C15H17ClN2 in P-1, triclinic was studied in r2SCAN+rVV10, where its formation energy per atom equals -0.06 eV/atom.